Computed values

Sr$_{2}$InAlO$_{5}$ [Cmc2$_{1}$] (at 600 K) was studied in r2SCAN, where its frequency below which phonons contribute 50% of κ$_{L}$ in 100 nm grains equals 86 cm^-1 and its frequency below which phonons contribute 90% of κ$_{L}$ in 100 nm grains equals 399 cm^-1.
Within r2SCAN, ordered Ga$_{0.5}$Al$_{0.5}$N [Pmc2$_{1}$] is found to have a computed Kane energy at the minimum direct band gap of 8.27 eV.
Rb$_{5}$PdAs$_{2}$ [P6$_{3}$/mmc] was studied in r²SCAN+rVV10, where its mean Bader charge on rubidium atoms equals 0.69 e, its mean Bader charge on palladium atoms equals -0.68 e and its mean Bader charge on arsenic atoms equals -1.39 e.
Within r2SCAN, Zr$_{2}$Ga$_{2}$Al [P4/mbm] is found to have a mean atomic volume of 18.3 Å³ per atom.
Rh9IrZn2 [P4/mmm] was studied in r2SCAN, where its ρλ along the worst axis equals 12.2 ×10⁻¹⁶ Ω m².
Within r²SCAN+rVV10, the cubic YH$_{2}$(111)/trigonal PtS$_{2}$(0001) interface is found to have a d$_{min}$ (film–substrate) of 2.83 Å and an interface dipole barrier of -2.27 eV.
C$_{6}$H$_{14}$Te$_{5}$ [C2] (at 3 GPa) was studied in LDA (remark: doubtful), where its harmonic average of the effective mass of holes over crystal directions equals 2.093 mₑ.
vanadium arsenide (VAs) [Cmcm] was studied in r2SCAN, where its plasma frequency ω$_{p}$ equals 1.85 eV, its square root of the mean-square Fermi velocity equals 1.89 ×10⁵ m/s, its ρ$_{0λ}$ product equals 29.2 ×10⁻¹⁶ Ω m², its minimum unscreened plasma frequency equals 1.56 eV, its highest plasma frequency ω$_{p}$ in any direction equals 2.07 eV and its ρλ product along the best axis equals 24.1 ×10⁻¹⁶ Ω m².
V6Ga2P [P-62m] was studied in r2SCAN, where its plasma frequency ω$_{p}$ equals 1.86 eV, its square root of the mean-square Fermi velocity equals 1.78 ×10⁵ m/s, its ρ$_{0λ}$ product equals 27.8 ×10⁻¹⁶ Ω m², its minimum unscreened plasma frequency equals 1.80 eV, its highest plasma frequency ω$_{p}$ in any direction equals 1.89 eV and its ρλ product along the best axis equals 27.0 ×10⁻¹⁶ Ω m².
RuAu2Zn5 [I4/mmm] was studied in r2SCAN, where its mean atomic volume equals 14.6 Å³ per atom.
Within r2SCAN, Nb$_{4}$InC$_{2}$S [P$\bar{6}$m2] is found to have a formation enthalpy of -0.77 eV per atom.
Within r²SCAN+rVV10, AgIn$_{4}$AlTe$_{8}$ [P$\bar{4}$2m] is found to have a vibrational contribution to the free energy at 50 K of 20 meV atom⁻¹, a vibrational contribution to the free energy at 100 K of 12 meV atom⁻¹, a vibrational contribution to the free energy at 200 K of -18 meV atom⁻¹, a vibrational contribution to the free energy at 298 K of -60 meV atom⁻¹, a vibrational contribution to the free energy at 600 K of -231 meV atom⁻¹ and a vibrational contribution to the free energy at 1000 K of -518 meV atom⁻¹.
The (110) surface of SrMg [Pm-3m] (ending in SrMg over SrMg) was studied in r2SCAN, where its electron work function equals 2.84 eV.
Within r2SCAN, La$_{3}$Ru$_{4}$Ge$_{4}$ [I$\bar{4}$3m] is found to have an elastic modulus c$_{11}$ of 194 GPa, an elastic modulus c$_{12}$ of 96.8 GPa and an elastic modulus c$_{44}$ of 40.9 GPa.
Within r²SCAN+rVV10, Ba$_{2}$HgS$_{3}$ [Pnma] is found to have a shortest Hg–S bond length of 2.55 Å and a shortest Ba–S bond length of 3.11 Å.
Within HSE06, silver hexafluorotantalate (AgTaF$_{6}$) [P4$_{2}$/mcm] is found to have an ε$_{∞}$ of 2.34, a RI of 1.53, a double refraction of 0.004, a R (below E$_{g}$) of 0.044 and an α$_{e}$ of 8.65 Å³ per formula unit.
Within r2SCAN, thallium bismuth selenide (TlBiSe$_{2}$) [Fd$\bar{3}$m] is found to have a magnetic moment of 0.00 μB per atom.
Within r²SCAN+SOC, Co2ZnGa2 [P4/mbm] is found to have a μ₀M_spin of 0.32 T.
FeN$_{2}$F$_{2}$ [C2/m] was studied in r²SCAN+rVV10, where its mean Bader charge on iron atoms equals 1.57 e, its mean Bader charge on nitrogen atoms equals 0.00 e and its mean Bader charge on fluorine atoms equals -0.78 e.
Within r²SCAN+rVV10 with HSE06 band edges, P4mm PbTiO3(210) on Fm-3m GeTe(100) is found to have a VBO (film relative to the substrate) of -2.51 eV and a CBO (film relative to the substrate) of 0.0615 eV.
Ca$_{2}$Ir$_{2}$GaSn$_{3}$ [Cm] was studied in r2SCAN, where its elastic modulus c$_{46}$ equals 2.1 GPa.
Within r²SCAN+rVV10, HoAl$_{3}$Cl$_{12}$ [P3$_{1}$12] is found to have an average Bader volume per Ho atom of 14.5 Å3, an average Bader volume per Al atom of 4.6 Å3 and an average Bader volume per Cl atom of 33.5 Å3.
Within r2SCAN, Sc$_{2}$SbS [R3m] is found to have an interband contribution to ε$_{2}$ at 0.5 eV of 11, an interband contribution to ε$_{2}$ at 0.75 eV of 9.5, an interband contribution to ε$_{2}$ at 1 eV of 9.0, an interband contribution to ε$_{2}$ at 1.25 eV of 17, an interband contribution to ε$_{2}$ at 1.5 eV of 21 and an interband contribution to ε$_{2}$ at 2 eV of 15.
CdMoO2(PO4) [P21/c] was studied in r²SCAN+U, where its conduction-band effective mass equals 37.00 mₑ.